DFT results

crystal, space group, functional, result
TiVO4, C2221, DFT-HSE06, cell volume V (24 atoms) 267.1 Å³; volume per atom 11.13 Å³
NaLa2VO6, C2/m, PBE+U, cell volume V 590.8 Å³; number of atoms in the cell 40; volume per atom 14.77 Å³